Computed values

When Pt3Cr(SO4)4 [No. 2] is calculated with r2SCAN, the calculated density is 4.87 g/cm^3, the ΔE vs. competing phases is 103 meV per atom and the E_coh per atom is 4.33 eV/atom.
When Li5ZnTl [No. 160] is calculated with r2SCAN, the calculated density is 4.19 g/cm^3, the ΔE vs. competing phases is 41 meV per atom, the E_coh per atom is 1.82 eV/atom and the DOS(E_F) is 0.36 per eV per atom.